Calculated properties

HSE06 gives Al5Ni3Be4O16 [#12] a unit cell volume of 457.5 Å³, a number of formula units Z of 2 and a volume per atom of 8.170 Å³.
PET-OMat-S (machine-learned potential) predicts that BaAuP [I41md] has a unit cell volume of 314.9 Å³ and a number of atoms in the cell of 12.
SevenNet-0 (machine-learned potential) predicts that CuAlS2 [P3m1] has a unit cell volume (Z = 1) of 75.69 Å³.
r2SCAN predicts that Ti6ScGe4 [#166] has a unit cell volume (hexagonal axes) of 559.0 Å³ and a number of formula units Z of 3.
r2SCAN+U+rVV10 predicts that CrP5O15 [#7] has a unit cell volume (Z = 2) of 557.8 Å³ and a volume per atom of 13.28 Å³.
r2SCAN gives Sn2Pb6Ba [#71] a unit cell volume (18 atoms) of 586.8 Å³.
rSCAN gives InGa5As6 [#156] a unit cell volume (12 atoms) of 285.4 Å³ and a volume per atom of 23.78 Å³.
PBE predicts that ZnMgO2 [#166] has a unit cell volume (hexagonal axes) of 118.7 Å³, a number of formula units Z of 3 and a volume per atom of 9.889 Å³.